Simulation summary

| crystal | symmetry | method | states at the Fermi level [per eV per atom] |
|---|---|---|---|
| Ga1 La5 Ru2 | I4/mcm | r²SCAN | 1.06 |
| Ge3 Pd6 Sr2 | P-62m | r²SCAN | 0.38 |
| Pd1 Sr4 | I4/mmm | r²SCAN+rVV10 | 0.72 |
| Mg1 N1 Y2 | P63/mmc | r²SCAN | 0.40 |
| La2Rh5ZnB2 | P4/mbm | r²SCAN | 0.33 |
| Ca2 Cu1 Sn1 | P4/mmm | r²SCAN | 0.44 |
| Fe2PdPt3 | Fddd | r²SCAN | 0.53 |
| SrIrGa3 | I4mm | r²SCAN | 0.47 |
| La2MgCo2 | Immm | r²SCAN | 0.48 |
| ThPb | I41/amd | r²SCAN | 0.86 |
| Sc1 Zn2 Zr1 | P4/mmm | r²SCAN | 0.61 |
| Ge2 Ni6 Sb1 | P-62m | r²SCAN | 0.32 |